DFT results

formula; symmetry; method; electrons outside the atoms per formula unit
Y3La; R-3m; r²SCAN; 0.06
Au2Er5Sb; I4/mcm; r²SCAN; 0.13
Sr8P2N3; C2/m; r2SCAN+rVV10; 0.29
SnCa8N2; Immm; r2SCAN+rVV10; 1.91
Co6La12Sr; Im-3; r²SCAN; 0.54
CuRhBa4; P2/m; r2SCAN+rVV10; 0.04
BiCo6Y12; Im-3; r²SCAN; 1.43
CuHf; P4mm; r²SCAN; 0.09